crystal & symmetry & method & electron band mass [m0] \\
\hline
Rb2O2H2SeCl4 & Cmc21 & r²SCAN & 1.10 \\
Cl$_4$Cu$_2$KTl & I222, #23 & r²SCAN+rVV10 & 2.60 \\
C13H8AuN3S2 & C2 & r²SCAN+rVV10 & 10.00 \\
C4Cl3CoO4Si & R3 & rVV10 & 3.52 \\
C$_6$H$_7$Br$_2$N & P2$_1$/c, #14 & r²SCAN+rVV10 & 8.10 \\
monoclinic MnH₂CPO₆ & No. 12 & r²SCAN+U & 27.00 \\
LaSe$_2$Tl & P6$_3$/mmc, #194 & optB88-vdW & 0.72 \\
BrLaS & P2$_1$/c, #14 & r²SCAN+rVV10 & 1.30 \\
Rb4OBr2 & I4/mmm & r²SCAN+rVV10 & 0.41 \\
BiBr$_6$KNa$_2$ & R3, #146 & DFT-LDA & 1.19 \\
Li$_3$MnS$_6$Ti$_2$ & C2/m, #12 & r²SCAN & 1.40 \\
Ga$_3$Ru & P4$_2$/mnm, #136 & r²SCAN & 0.85 \\
BaLuF5 & P4/mmm & r²SCAN & 0.66 \\
SrCu2O4 & I41/a & r²SCAN & 5.30 \\
CuSeO4 & P-1 & r²SCAN & 24.00 \\
BaCl$_{10}$Eu$_2$Sr$_2$ & I4/mmm, #139 & r²SCAN+rVV10 & 1.20 \\